Computed values

Fe2O3 (space group R-3c) was studied in DFT (r2SCAN) (remark: other calculations of this phase find no net moment), where its total spin moment per formula unit equals 6.21 μB. monoclinic Fe2Ga2Mn6SiTi6V (space group C2/m) was studied in DFT (r2SCAN), where its net moment equals 0.54 μB per formula unit. Within r²SCAN+U, triclinic B2Ba2Fe2MgO18P4 (space group P1) is found to have a total magnetic moment of 0.00 μB/formula unit. orthorhombic BaGeLi2 (space group Pmmn) was studied in DFT (PBE), where its magnetic moment per formula unit equals 0.00 μB. orthorhombic Ni5Pt3Zr (space group Imm2) was studied in DFT (r2SCAN) (remark: another spin order may be lower), where its total magnetic moment equals 3.21 μB per formula unit. Within DFT (r2SCAN), orthorhombic Li2CaCrC2H2 (space group Cmcm) is found to have a magnetic moment of 0.06 μB/formula unit. Within DFT (PBE), ilmenite-type LiO3Ta (space group R-3) is found to have a net moment per formula unit of 0.00 μB. Within DFT (r2SCAN), K3BaNb4O12 (space group Im-3m) is found to have a net magnetic moment of 0.00 μB per formula unit.